Simulation summary

* Mg3P2 (Ia-3), interstitial Mg: HSE06 (remark: further charges may be stable) double donor level (2+/1+) above Ev 2.08 eV, double donor level (2+/1+) below Ec 0.16 eV, donor level (1+/0) above Ev 2.20 eV, donor level (1+/0) below Ec 0.04 eV
* C14H16Ag2F6N6O8S2 (C2/m): r2SCAN+rVV10 mean Bader atomic volume of fluorine 15.9 Å^3
* Ca5In2Sb6 (Pbam): r2SCAN+rVV10 bulk modulus B 41 GPa; vs experiment: bulk modulus 38.2 GPa (speed of sound)
* Ni4InSn6(001) (I-42m), 14.1 Å film: HSE06 electron work function 4.6 eV
* La4Pt2In5 (P2/m): r²SCAN mean Bader charge on lanthanum atoms 1.42 e, mean Bader charge on platinum atoms -1.46 e, mean Bader charge on indium atoms -0.55 e
* BiSeCl (Pnma): r²SCAN magnetic moment 0.0 μ_B/atom
* Ti6Ga2N (P4/mmm): r²SCAN free-carrier plasma frequency 2.22 eV, rms electron group velocity at EF 1.88 ×10⁵ m/s, resistivity–mean free path product (ρλ) 20.0 ×10⁻¹⁶ Ω m², minimum plasma frequency 1.99 eV, maximum Drude plasma frequency 2.32 eV, product of resistivity and electron mean free path along the most favourable axis 18.1 ×10⁻¹⁶ Ω m²
* HgBeS2 (Pna21): r²SCAN elastic constant C11 115 GPa, elastic constant C12 55.7 GPa, elastic constant C13 41.6 GPa, elastic constant C22 127 GPa, elastic constant C23 49.1 GPa, elastic constant C33 152 GPa
* LaY2Mg5 (I4/mmm): r²SCAN volume scaling exponent of the magnetic moment 2.19, incompressibility K 40.0 GPa
* V3Al2C (P4132): r²SCAN mean Bader atomic volume of vanadium 11.0 Å^3, mean Bader atomic volume of aluminum 12.4 Å^3, mean Bader atomic volume of carbon 11.2 Å^3
* CuMnInSe3 (Cm): r2SCAN+rVV10 elastic constant C11 96.7 GPa, elastic constant C12 39.5 GPa, elastic constant C13 45.8 GPa, elastic constant C22 92.7 GPa, elastic constant C23 49.4 GPa, elastic constant C33 85.9 GPa
* Sr2Mg4SnGe3 (P-4m2): rev-vdW-DF2 density of electronic states g(E) within roughly 0.4 eV on either side of the Fermi level 0.220 states/eV per atom